Simulation summary

According to MS2, antifluorite Mg2Ge (Fm-3m) has a cell volume of 258.0 Å³ and a number of formula units Z of 4.